Computed values

crystal & symmetry & functional & result \\
\hline
ZnSn(BO$_3$)$_2$ & R-3 & r2SCAN & K$_0$ 170 GPa \\
Cu$_3$Te$_2$S & Cmcm & r2SCAN & mean net atomic charge of Cu from Bader analysis 0.35 e; mean net atomic charge of Te from Bader analysis -0.11 e; mean net atomic charge of S from Bader analysis -0.84 e \\
RbCdMoF$_6$ & Imma & r2SCAN+U & average volume per atom 19 A^3/atom \\
(C$_2$H$_{10}$N$_2$)Br$_2$ & C2/m & r2SCAN+rVV10 & electric field gradient V$_{zz}$ at Br -4.80 ×10²¹ V/m²; bromine electric field gradient (EFG) asymmetry parameter 0.58; Br quadrupolar coupling magnitude 35.8 MHz; Br NQR frequency ν$_{NQR}$ (highest line) 18.9 MHz \\